O6 Sc1 V2 (Cm); r²SCAN+U; shear modulus G: 36 GPa; E-modulus: 100 GPa
Br1 Gd1 Te1 (Pmmn); r2SCAN meta-GGA; shear modulus G: 9 GPa; E-modulus: 23 GPa
3R-tungsten diselenide; r²SCAN+rVV10; shear modulus G: 36 GPa; E-modulus: 88 GPa; vs experiment: WSe2 (P63/mmc): Young's modulus 258.6 GPa (monolayer)
Co2 Ga1 Sn1 (Fm-3m); r2SCAN meta-GGA; shear modulus G: 55 GPa; E-modulus: 149 GPa
Au5 Ge3 Sr4 (Cm); r2SCAN meta-GGA; shear modulus G: 25.9 GPa; E-modulus: 64.8 GPa; Poisson ratio: 0.25; density ρ: 9.01 g/cm3; bulk modulus under hydrostatic loading: 32.0 GPa; universal elastic anisotropy (A_U): 1.7
rhenium(III) bromide (R-3m); r²SCAN+rVV10; shear modulus G: 8.2 GPa; E-modulus: 20.9 GPa; Poisson ratio: 0.27; density ρ: 5.93 g/cm3; bulk modulus under hydrostatic loading: 12.8 GPa; universal elastic anisotropy (A_U): 2.0; vs experiment: ReBr3 (phase not stated): density 6.1 g/cm³
Ba2 Mg1 Te3 (Pnma); r²SCAN+rVV10; shear modulus G: 18 GPa; E-modulus: 46 GPa
Al3 Fe1 O8 Sr2 (P21); r²SCAN+U; shear modulus G: 42.6 GPa; E-modulus: 108 GPa; Poisson ratio: 0.27; density ρ: 3.71 g/cm3; bulk modulus under hydrostatic loading: 75.4 GPa; universal elastic anisotropy (A_U): 0.26